First-principles data

[SG4] AlTiSi [P-62m, #189]: unit cell volume = 133.1 Å³, number of formula units Z = 3, volume per atom = 14.79 Å³
[SevenNet-0 (machine-learned potential)] PdMn2Nb3 [P4/mmm, #123]: unit cell volume = 92.28 Å³, number of atoms in the cell = 6
[PBEsol] SrPtAuZn [R3m]: unit cell volume (hexagonal axes) = 264.1 Å³, number of formula units Z = 3
[r2SCAN] ZrSnS4 [Pc]: unit cell volume = 255.1 Å³, number of atoms in the cell = 12
[PBE] Al6P2NAs3 [P31m]: unit cell volume (12 atoms) = 238.2 Å³, volume per atom = 19.85 Å³
[r2SCAN] L21 GaNi2Mn: unit cell volume = 191.9 Å³, number of atoms in the cell = 16, volume per atom = 11.99 Å³
[vdW-DF] InGa5As6 [P3m1]: unit cell volume (Z = 1) = 319.1 Å³
[PET-MAD-S 1.6 (machine-learned potential)] Zn2SeTe [P-4m2]: unit cell volume = 102.2 Å³, number of atoms in the cell = 4
[r2SCAN] Ag3Ni4 [I4/mmm, #139]: unit cell volume = 188.0 Å³, number of atoms in the cell = 14
[PBEsol+D3] NaClF6 [R-3]: unit cell volume (hexagonal axes, Z = 3) = 297.0 Å³, volume per atom = 12.37 Å³
[WC] W2BiAuO8 [I-4, #82]: unit cell volume (24 atoms) = 324.2 Å³, volume per atom = 13.51 Å³
[PBEsol] K3F2Cl [Immm]: unit cell volume (12 atoms) = 282.0 Å³, volume per atom = 23.50 Å³